Ga2SiS [P-4m2] was studied in r2SCAN+rVV10, where its binding energy of a hydrogen-like donor equals 16.4 meV, its orbital radius of a hydrogen-like donor equals 31.9 Å and its static permittivity that screens a point charge equals 13.8.

Within r²SCAN, Na4Mg3CdH12 [P-1] is found to have a binding energy of a hydrogen-like donor of 38.77 meV, an orbital radius of a hydrogen-like donor of 13.3 Å and a static permittivity that screens a point charge of 13.9.